Computed values

Compound  Space group  Theory  Color coordinate difference a* − b*
CdCu₂Sm₂  P4/mbm, No. 127  r²SCAN  -8.7